Calculated properties

We ran DFT-r2SCAN on hexagonal Y<sub>2</sub>RuIn<sub>3</sub> (P6<sub>3</sub>/mmc) and found that its cell volume is 269.5 Å³ and its number of formula units Z is 2. We ran DFT-HSE06 on orthorhombic CrSbS<sub>3</sub> (Pnma) and found that its cell volume is 418.1 Å³, its number of atoms in the cell is 20 and its volume per atom is 20.90 Å³. We ran DFT-r2SCAN on orthorhombic CaRe<sub>2</sub>N<sub>4</sub> (Pnnm) and found that its cell volume is 167.0 Å³ and its number of atoms in the cell is 14. When monoclinic CsNaI<sub>2</sub>O<sub>6</sub> (Pm) is calculated with DFT-HSE06, the cell volume is 200.9 Å³ and the number of formula units Z is 1. When rhombohedral Al<sub>5</sub>N<sub>2</sub>As<sub>3</sub> (R3m) is calculated with PET-MAD-S 1.6 (machine-learned potential), the cell volume (hexagonal axes, Z = 3) is 522.3 Å³. We ran DFT-HSE06 on rhombohedral SrCoCuZn (R3m) and found that its cell volume (hexagonal axes) is 265.1 Å³ and its number of atoms in the cell is 12. When VPt4 (I4/m) is calculated with DFT-r2SCAN, the cell volume (10 atoms) is 147.7 Å³. We ran SCAN on tetragonal VNi<sub>2</sub>Zn (P4/mmm) and found that its cell volume is 45.84 Å³ and its number of formula units Z is 1.